ZrGe [Cmcm] by PBEsol → volume of the conventional unit cell 146.3 Å³, number of formula units Z 4
RbK4Ba [P-3m1, #164] by r2SCAN → conventional cell volume (Z = 1) 465.1 Å³
AlGa2PAs2 [I-4m2, #119] by r2SCAN → unit cell volume (Z = 2) 263.3 Å³, volume per atom 21.94 Å³
Ag2ScGaSSe3 [P1, #1] by PBEsol → cell volume (8 atoms) 195.8 Å³
copper(II) selenide [P63mc, #186] by PET-OMAD-S (machine-learned potential) → volume of the unit cell 78.61 Å³, number of formula units Z 2
ZrSe2 [P42/nmc] by PET-MAD-S 1.6 (machine-learned potential) → unit cell volume (6 atoms) 147.2 Å³
GaPbIO6 [P312, #149] by r2SCAN+rVV10 → conventional cell volume (9 atoms) 123.4 Å³
Ag2AlAsS4 [P1, #1] by HISS → volume of the conventional unit cell (8 atoms) 176.4 Å³
Al12Ag3Au [Im-3m, #229] by EAM (force field) → unit cell volume (Z = 2) 535.7 Å³, volume per atom 16.74 Å³
AgCu3O2 [Cmce, #64] by PBEsol → unit cell volume (24 atoms) 332.1 Å³, volume per atom 13.84 Å³
NiAg8 [I4/mmm, #139] by PBEsol → volume of the conventional unit cell 286.9 Å³, number of atoms in the cell 18
Zr3V [Fm-3m] by MACE-MPA-0 (machine-learned potential) → cell volume V (Z = 4) 332.3 Å³
Li3SbSeS3 [Cm, #8] by vdW-DF3-opt2 → unit cell volume 357.4 Å³, number of formula units Z 2, volume per atom 22.34 Å³
VMnNiGa [F-43m, #216] by PBEsol → unit-cell volume 186.6 Å³, number of atoms in the cell 16
copper chromium selenophosphate [R3, #146] by PBE → volume of the conventional unit cell (hexagonal axes, 30 atoms) 801.3 Å³
WN2 [P-6m2] by r2SCAN → cell volume V 28.55 Å³, number of formula units Z 1
TaTiCN [R3m, #160] by r2SCAN+rVV10 → unit cell volume (hexagonal axes, Z = 3) 124.1 Å³
orthorhombic calcium titanate by PET-MAD-S 1.6 (machine-learned potential) → volume of the unit cell (Z = 4) 222.6 Å³
Y3ReB7 [Cmcm, #63] by r2SCAN+rVV10 → unit-cell volume 521.0 Å³, number of formula units Z 4, volume per atom 11.84 Å³
InAlSb2 [R3m] by PET-OMAD-S+D3(BJ) (machine-learned potential) → cell volume (hexagonal axes, 12 atoms) 367.5 Å³
potassium niobate [P4mm, #99] by TPSSh → volume of the conventional unit cell (5 atoms) 64.89 Å³
NbRh [Pmma, #51] by r2SCAN+SOC → unit-cell volume (Z = 6) 187.8 Å³, volume per atom 15.65 Å³
YAu7Al5 [Imm2, #44] by r2SCAN → unit cell volume (26 atoms) 453.7 Å³
Ba4N2Se [Cmcm, #63] by PET-OMat-S (machine-learned potential) → conventional cell volume 828.6 Å³, number of atoms in the cell 28